Computed values

r2SCAN with hybrid band edges predicts that amorphous Zr0.6Hf0.4O1.22N0.52 on GaN (remark: a learned potential made the glass) has a VBO (barrier for holes from GaN into Zr0.6Hf0.4O1.22N0.52) of 0.051 eV.
r2SCAN with HSE06 band edges predicts that Bi3Pt on amorphous SiO2 (remark: a learned potential made the glass; doubtful) has a p-type SBH of 5.266 eV.
r2SCAN with HSE06 band edges gives InMo/a-SiO2 (remark: a learned potential made the glass; doubtful) a p-type SBH of 4.99 eV.
r2SCAN with HSE06 band edges gives V3Os on amorphous Al2O3 (remark: a learned potential made the glass; doubtful) a p-type SBH of 4.30 eV.